Calculated properties

## rhombohedral PdF3 (palladium(II) hexafluoropalladate(IV)) (space group R-3c)
r²SCAN results
cell volume V (hexagonal axes): 318.0 Å³
number of atoms in the cell: 24

## orthorhombic LaNi4In (space group Cmmm)
PET-OMat-S (machine-learned potential) results
cell volume: 193.1 Å³
number of atoms in the cell: 12

## Fe13Zn3 (space group Pm-3m)
r²SCAN results
unit cell volume (Z = 1): 191.8 Å³

## tetragonal SbScO3 (space group P4mm)
rev-vdW-DF2 results
cell volume: 69.86 Å³
number of formula units Z: 1
volume per atom: 13.97 Å³

## monoclinic Cu2VSiO5 (space group P21)
PBE+U results
volume of the unit cell (Z = 2): 198.5 Å³

## pyrite-type magnesium ditelluride
GGA-PBE results
volume of the conventional unit cell (12 atoms): 358.7 Å³

## rhombohedral Rb2KAg3Bi2 (space group R-3m)
SOGGA results
unit cell volume (hexagonal axes, Z = 3): 778.2 Å³

## Hf3SnC2 MAX phase
BEEF-vdW results
conventional cell volume: 190.6 Å³
number of formula units Z: 2

## ErZrSbO5 (space group P21/c)
r²SCAN results
unit cell volume (32 atoms): 446.4 Å³

## trigonal Nb2MoS2Se4 (space group P3m1)
r2SCAN+D3(BJ) results
cell volume V (9 atoms): 190.4 Å³

## In3BN4 (space group P-43m)
PBEsol+SOC results
unit cell volume: 99.20 Å³
number of formula units Z: 1

## Ge2Te3 (space group C2/m)
r2SCAN+rVV10 results
volume of the unit cell: 706.0 Å³
number of formula units Z: 4

## SrCu2O3 (space group Cmmm)
SevenNet-l3i5 (machine-learned potential) results
unit cell volume: 163.3 Å³
number of atoms in the cell: 12

## monoclinic ordered Ge0.1Si0.9 (space group Cm)
PET-MAD-S 1.6 (machine-learned potential) results
unit cell volume (20 atoms): 407.9 Å³
volume per atom: 20.40 Å³

## TaV (space group Pm-3m)
GGA-PBE results
conventional cell volume (Z = 1): 31.99 Å³
volume per atom: 16.00 Å³

## CaLa2Ag6 (space group P6/mmm)
PET-OMat-S (machine-learned potential) results
volume of the unit cell (Z = 1): 223.2 Å³

## monoclinic Li2Zn3F8 (space group C2/m)
r²SCAN results
conventional cell volume: 296.1 Å³
number of formula units Z: 2

## orthorhombic Nb7MoN8 (space group Pmm2)
GGA-PBEsol results
unit cell volume (16 atoms): 165.6 Å³
volume per atom: 10.35 Å³

## rhombohedral MgTiBr6 (space group R-3)
vdW-DF3-opt1 results
conventional cell volume (hexagonal axes, Z = 3): 624.2 Å³
volume per atom: 26.01 Å³

## NiAs-type palladium monoantimonide
GGA-PBE results
unit cell volume: 86.04 Å³
number of formula units Z: 2

## hexagonal Ti4AsSiN2 (space group P-6m2)
r2SCAN+SOC results
unit cell volume: 100.8 Å³
number of formula units Z: 1

## CoSn (space group Cmcm)
MS1 results
unit-cell volume: 131.9 Å³
number of formula units Z: 4

## Li8Se3S (space group Pm-3m)
PET-OMat-S (machine-learned potential) results
unit cell volume: 208.4 Å³
number of formula units Z: 1

## trigonal K3RbTl4S4 (space group P3m1)
DFT-LDA results
conventional cell volume: 358.8 Å³
number of formula units Z: 1

## hexagonal Ta3GaC2 (space group P63/mmc)
GGA-PBEsol results
unit cell volume: 155.2 Å³
number of formula units Z: 2

## monoclinic SiSn (space group Pm)
GFN1-xTB (tight binding) results
volume of the conventional unit cell: 207.9 Å³
number of formula units Z: 4

## orthorhombic ordered Sn0.5Ge0.25Si0.25 (space group Pmm2)
GFN1-xTB (tight binding) results
volume of the unit cell: 110.5 Å³
number of atoms in the cell: 4

## tetragonal Nb5W4Ta (space group P4/mmm)
GGA-PBEsol results
unit-cell volume: 167.0 Å³
number of formula units Z: 1
volume per atom: 16.70 Å³

## trigonal Au3Cu5Sb8 (space group P-3m1)
GGA-PBEsol results
cell volume: 326.8 Å³
number of atoms in the cell: 16
volume per atom: 20.43 Å³

## GeSi4C5 (space group P3m1)
GFN1-xTB (tight binding) results
unit cell volume: 114.8 Å³
number of formula units Z: 1

## triclinic As4O2SeS3 (space group P1)
HSE06+D3(BJ) results
volume of the conventional unit cell: 198.5 Å³
number of formula units Z: 1
volume per atom: 19.85 Å³

## beta-yttrium(III) fluoride
PBE+D3 results
unit cell volume: 197.0 Å³
number of formula units Z: 4